| Compound | Space group | Case | Theory | Remark | Result |
|---|---|---|---|---|---|
| RhSbAs | P21/c | - | HSE06 + spin-orbit coupling | - | undoped σ/τ along the least conducting axis at room temperature 1.6e-05 ×10¹⁸ per Ω m s; undoped σ/τ along the least conducting axis at 600 K 0.019 ×10¹⁸ per Ω m s; undoped σ/τ along the least conducting axis at 900 K 0.32 ×10¹⁸ per Ω m s |
| AgFeCr4Se8 | F-43m | - | r2SCAN meta-GGA | - | calculated Eg 0.21 eV |
| γ-indium monoselenide | - | In 3d5/2 core level | HSE06 hybrid DFT | - | BE relative to the VBM 441.74 eV |
| Ti₂AlC(0001)/YB₂(101̄1) stack | - | - | r2SCAN+rVV10 | - | work of separation per unit area 3.41 J/m²; shortest interfacial contact distance 2.22 Å; work function of Ti₂AlC minus that of YB₂ 1.22 eV |
| USc2NbC4 | P2/m | - | r2SCAN meta-GGA | - | interband part of Im ε(ω) at a photon energy of 3 eV 14; interband part of Im ε(ω) at a photon energy of 5 eV 8.6 |
| TlErTe2 | R-3m | - | MACE-MPA-0 (machine-learned potential) | not the ground state | ΔHf -1.07 eV/atom |
| SiP | P42/m | temperature: 300, carriers: holes, doping: 19 | r2SCAN meta-GGA | - | AMSET p-type PF_best/PF_worst at room temperature and the optimal doping for the best axis 3.9; figure of merit zT at room temperature and optimal hole doping, using an assumed value of κl 0.36; valence-band deformation potential 1.0 eV; optical dielectric constant (AMSET input) 9.3; static dielectric constant used in AMSET 10.7 |
| Sr₂Zn₃O₅ | Immm | (010) face, 6.3 Å thick film | HSE06 hybrid DFT | - | calculated smallest valence-to-conduction band gap at the same k-point 2.628 eV |
| Y3GaS6 | Cmc21 | Ga vacancy | r2SCAN with HSE06 band edges | - | ε(3+/+) − Ev 0.46 eV; Ec − ε(3+/+) 2.64 eV; ε(+/-) − Ev 1.28 eV; Ec − ε(+/-) 1.82 eV; ε(-/3-) − Ev 1.54 eV; Ec − ε(-/3-) 1.55 eV |
| Si3Ge7 | R3m | -2% biaxial strain in the (0001) plane | GFN1-xTB (tight binding) | doubtful: the gap is so narrow that the bands may be crossed or inverted | calculated smallest valence-to-conduction band gap at the same k-point 0.246 eV |
| LaIrZn | P6̄m2 | +2.4% [11̄00] uniaxial strain | rev-vdW-DF2 | - | lowest zone-centre optic mode frequency (negative when imaginary) 66.16 1/cm |
| lithium orthotitanate | Cmcm | hole transport | HSE06 + spin-orbit coupling | - | Seebeck coefficient at room temperature and a carrier concentration of 1e+18 cm⁻³ 740 μV K⁻¹; Seebeck coefficient at room temperature and a carrier concentration of 1e+19 cm⁻³ 543 μV K⁻¹; Seebeck coefficient at room temperature and a carrier concentration of 1e+20 cm⁻³ 351 μV K⁻¹; Seebeck coefficient at room temperature and a carrier concentration of 1e+21 cm⁻³ 182 μV K⁻¹ |